DFT results

At the PBE+U level, GdEr3S5Se (P2_1/m) shows a unit cell volume of 471.0 Å³, a number of atoms in the cell of 20 and a volume per atom of 23.55 Å³. According to DFT-r2SCAN, CrAl2 (I4/mmm) has a unit cell volume (Z = 2) of 84.66 Å³. According to r2SCAN+SOC, rock-salt InP (Fm-3m) has a unit cell volume of 165.6 Å³, a number of atoms in the cell of 8 and a volume per atom of 20.70 Å³. According to DFT-r2SCAN, Ra2LaBiO6 (R-3) has a unit cell volume (hexagonal axes, 30 atoms) of 528.3 Å³. At the DFT-PBEsol level, AgGaSTe (Cc) shows a unit cell volume of 400.4 Å³ and a number of formula units Z of 4. At the DFT-r2SCAN level, Cs3BAs2 (C2/c) shows a unit cell volume of 953.8 Å³, a number of formula units Z of 4 and a volume per atom of 39.74 Å³. At the DFT-r2SCAN level, BaSrZrO4 (Cmcm) shows a unit cell volume (Z = 4) of 454.8 Å³. According to DFT-r2SCAN, Ta3Sn (P4/mmm) has a unit cell volume of 74.12 Å³ and a number of formula units Z of 1. According to r2SCAN+rVV10, TlV2Te4 (C2/m) has a unit cell volume (Z = 2) of 407.1 Å³ and a volume per atom of 29.08 Å³. According to r2SCAN+rVV10, Hf2SiPTe2 (P-4m2) has a unit cell volume (Z = 1) of 133.5 Å³ and a volume per atom of 22.25 Å³. At the DFT (LDA) level, InScO3 (R-3) shows a unit cell volume (hexagonal axes) of 352.0 Å³ and a number of formula units Z of 6. At the r2SCAN+rVV10 level, In33As28S7 (R3) shows a unit cell volume (hexagonal axes) of 5749 Å³ and a number of formula units Z of 3. According to SevenNet-0 (machine-learned potential), LiLu2NbO6 (P21/c) has a unit cell volume of 240.2 Å³ and a number of atoms in the cell of 20. At the DFT-PBEsol level, monoclinic ZrO2 (P21/c) shows a unit cell volume of 139.8 Å³ and a number of atoms in the cell of 12. At the SevenNet-l3i5+D3(BJ) (machine-learned potential) level, Mg5Zn3S6SeTe (Cm) shows a unit cell volume of 728.1 Å³ and a number of atoms in the cell of 32. At the rev-vdW-DF2 level, zinc-blende HfC (F-43m) shows a unit cell volume of 124.6 Å³, a number of formula units Z of 4 and a volume per atom of 15.58 Å³. According to DFT-r2SCAN, Mo3P (I-42m) has a unit cell volume (32 atoms) of 462.4 Å³. At the vdW-DF2 level, LBO (LiB3O5) shows a unit cell volume of 333.0 Å³ and a number of formula units Z of 4. According to HSE12s, WIr2Co (Amm2) (remark: doubtful) has a unit cell volume of 224.3 Å³ and a number of atoms in the cell of 16. According to DFT-HSE06, AgAu3Sn4Sb4 (P-43m) has a unit cell volume of 314.2 Å³ and a number of atoms in the cell of 12. At the DFT-r2SCAN level, PrNiP (P6_3/mmc) shows a unit cell volume (Z = 4) of 223.4 Å³. At the DFT-r2SCAN level, Al6N2P3As (Cm) shows a unit cell volume (Z = 2) of 402.1 Å³. At the GFN1-xTB (tight binding) level, zinc-blende CuBr shows a unit cell volume of 196.0 Å³ and a number of formula units Z of 4. At the PET-OMat-S (machine-learned potential) level, Sn4GeSiC2 (Pm) shows a unit cell volume of 187.1 Å³ and a number of formula units Z of 1.